DFT results

| Formula | Symmetry | Case | Functional | Remark | Result |
|---|---|---|---|---|---|
| diamond cubic Si | - | gold–indium complex (Au_Si–In_Si) | HSE | - | total magnetic moment in charge state +1 1 Bohr magnetons; total magnetic moment in charge state -1 1 Bohr magnetons; total magnetic moment in charge state -2 0 Bohr magnetons |
| SrCrTeO6 | P312 | - | r²SCAN | - | bulk-to-shear modulus ratio 2.23; longitudinal sound velocity 5.82 km/s; speed of sound (transverse waves) 3.09 km/s; average acoustic velocity 3.45 km/s; θ_Debye 430 K; minimum lattice thermal conductivity 1.2 W/(m K) |
| Sc4SnGeC2 | P-6m2 | - | r²SCAN | - | ε2 at 3 eV excluding the intraband (Drude) term 9.6; ε2 at 5 eV excluding the intraband (Drude) term 7.3 |
| tetragonal Ni₃PdSi₂ | P4mm | - | r²SCAN | - | density of electronic states g(E) within roughly 0.2 eV on either side of the Fermi level 0.147 states/eV per atom; intraband plasma frequency ωp (isotropic average) 3.527 eV; basal-plane Drude plasma energy ħω_p 3.661 eV; c-axis Drude plasma frequency 3.241 eV; direction-averaged resistivity scaling figure of merit (ρ0λ) 25.24 10⁻¹⁶ Ω m²; ab-plane ρ × λ 22.98 10⁻¹⁶ Ω m² |
| I4₁md TaP(001)/Pmn2₁ Cu₂MgSiSe₄(010), coincidence cell 3 | - | - | r2SCAN+rVV10 | - | shortest interatomic distance across the interface 2.50 Å |
| Ta4Co5As5 | I-4 | holes | r2SCAN with spin–orbit coupling | The undoped crystal's own electrons and holes change the coefficient by 10 μV/K or more up to 10¹⁹ per cm³ at 900 K, and the second set's often at heavier doping and lower temperature too. Those values, of which some even have their sign reversed, hang on the gap, and on giving electrons and holes the same relaxation time. r2SCAN usually makes a gap too narrow. HSE06 gives these bands a gap of 1.81 eV; The holes are so heavy that they may hop rather than move in bands, which the calculation assumes | (PF/τ)_max (300 K) 14 ×10¹⁰ W/(m K² s); (PF/τ)_max (600 K) 14 ×10¹⁰ W/(m K² s); (PF/τ)_max (900 K) 13 ×10¹⁰ W/(m K² s) |
| amorphous 40.6Ta₂O₅–43.8TiO₂–15.6Nb₂O₅ (mol%) | - | - | r²SCAN | a learned potential made the glass | static relative permittivity εr 21.877 |
| cubic AsB | F4̄3m | Wᵢ diffusion, zinc-blende, net charge 0 | r²SCAN | In r2SCAN the search met a form with two or more host atoms on other elements' sites, 2.8 eV under the path's top | 3D migration barrier 3.42 eV |
| WTcIr2 | Cmcm | - | r²SCAN | - | formation enthalpy -0.38 eV/atom |
| orthorhombic BiIrS | Pca2₁ | - | r²SCAN | - | bulk modulus B0 139 GPa |
| hexagonal CoPt₅ | P6̄2m | - | SevenNet-0 (machine-learned potential) | - | lowest zone-centre optic mode frequency (negative when imaginary) 57.16 cm^-1 |
| Gd2HfO5 | Cmcm | - | r²SCAN | - | number of electrons in occupied 2p states per O atom 4.9; barycentre of the filled part of the O 2p band referenced to the valence band edge Ev -1.77 eV |
| hexagonal AlNi₆Zn₂ | P6̄2m | - | r²SCAN | - | formation enthalpy -0.18 eV/atom |
| orthorhombic F₂HNa | Pnnm | - | HSE | - | calculated direct band gap 9.49 eV; calculated energy gap including spin-orbit interaction 9.49 eV |
| monoclinic PuSe₄TeTl₂ | P2/m | - | r2SCAN+rVV10 | - | calculated band-gap energy 0.00 eV |
| orthorhombic HgPSbSr₂ | Cmc2₁ | - | r2SCAN+rVV10 shifted to the HSE06 gap | - | calculated blueshift of the absorption onset from the bandgap 0.17 eV; optical absorption edge at 10 μm⁻¹ (direct transitions only) 2.00 eV; linear absorption coefficient (direct transitions, 589 nm) 12 per μm; maximum theoretical PV efficiency for a 0.5-micrometer-thick absorber (direct absorption only) 13.6 % |